Simulation summary

## tetragonal Cu₂ZnSiTe₄(001) with a cubic SrSe(100) overlayer
r²SCAN+rVV10 with HSE06 band edges results
valence offset (film less substrate): -1.03 eV
conduction offset (film less substrate): 1.04 eV

## Fm-3m PbSe(100) on Pnna GeAsSe(001)
r²SCAN+rVV10 with HSE06 band edges results
valence offset (film less substrate): 1.26 eV

## cubic Ge(111) with a tetragonal Sr₄P₂O(001) overlayer
r²SCAN+rVV10 with HSE06 band edges results
valence offset (film less substrate): -1.30 eV
conduction offset (film less substrate): -0.07 eV

## F-43m ZnS(100) on I4/mmm SrO2(001)
r²SCAN+rVV10 with HSE06 band edges results
valence offset (film less substrate): 0.96 eV
conduction offset (film less substrate): -0.34 eV

## I-42d CuBS2(110) on P-3m1 Sm2O2S(0001)
r²SCAN+rVV10 with HSE06 band edges results
remark: 4f levels left out
valence offset (film less substrate): 0.465 eV
conduction offset (film less substrate): -0.732 eV

## Cmcm TlI(001) on F-43m ZnSe(110)
r²SCAN+rVV10 with HSE06 band edges results
valence offset (film less substrate): -0.40 eV

## tetragonal Bi₂O₂Se(103) with a B3 BeTe(110) overlayer
r²SCAN+rVV10 with HSE06 band edges results
valence offset (film less substrate): 1.07 eV
conduction offset (film less substrate): 2.50 eV

## cubic ZnTe(110) with a chalcopyrite CuInTe₂(110) overlayer
r²SCAN+rVV10 with dielectric-dependent hybrid r²SCAN band edges results
valence offset (film less substrate): 0.60 eV

## C2/c Li3TaO4(001) on Fm-3m MgO(100)
r²SCAN+rVV10 with HSE06 band edges results
valence offset (film less substrate): -0.532 eV
conduction offset (film less substrate): -1.07 eV

## cubic InSb(111)A with a hexagonal BN(0001) overlayer, coincidence cell 2
r²SCAN+rVV10 with HSE06 band edges results
valence offset (film less substrate): -3.01 eV
conduction offset (film less substrate): 2.29 eV

## SnSe(100) (Pnma) with a rhombohedral Al₂O₃(0001) overlayer
r²SCAN+rVV10 with HSE06 band edges results
valence offset (film less substrate): -2.21 eV
conduction offset (film less substrate): 5.01 eV

## NaCl-type NdN(100) with a B3 BeTe(100) overlayer, coincidence cell 2
r²SCAN+rVV10 with HSE06 band edges results
remark: 4f levels left out
valence offset (film less substrate): 0.535 eV
conduction offset (film less substrate): 2.42 eV